the learned potential PET-MAD, at its own relaxed structure and not DFT's predicts that MoAl2 (space group Pnma) has a volume after relaxation with a machine learning potential of 15.03 Å3/atom, a formation energy from a machine learning potential at its own optimized geometries of -0.237 eV per atom and a machine-learned force field energy above the hull of competing phases at MLFF-optimised geometries of 115 meV per atom.